Computed values

r2SCAN+rVV10 gives WPtS3Se (Pm) an average DOS within approximately ±0.2 eV of the Fermi level of 0.374 states/eV per atom. r2SCAN+rVV10 gives GeAs2STe3 (R3m) an atomic volume of 26.1 Å3/atom. BLYP gives SrAg2Se2 (I4/mmm) an atomic volume of 25.9 Å3/atom. HSE predicts that the (101) surface of AgGaTe2 (I-42d) (ending in Te over Ga, from the bulk band edges) has a surface electron affinity (EA) of 4.18 eV.